Computed values

According to r²SCAN+rVV10, the cubic LiBr(100)/cubic Mg2Sn(110) interface, lattice match 2 has a work of separation per unit area of 0.269 J m⁻², a shortest interatomic distance across the interface of 2.69 Å and a dipole potential step across the interface of -0.663 eV.
At the r²SCAN + SOC level, Ti2CoPt2CuAl2 (P-4m2) shows an orbital moment μL of Ti for spins parallel to the a axis of 0.010 μ_B.
At the r²SCAN + SOC level, CaMg2CrN4 (Pmn21) shows a σ/τ (undoped, 900 K) of 7.5e-05 ×10¹⁸ per Ω m s.
At the DFT (r2SCAN) level, Mo4 Nb4 Ta3 (C2/m, no. 12) shows a Ta 5d contribution to N(EF) in states per eV per Ta atom of 0.89, a Nb 4d contribution to N(EF) in states per eV per Nb atom of 0.81 and a Mo 4d contribution to N(EF) in states per eV per Mo atom of 0.55.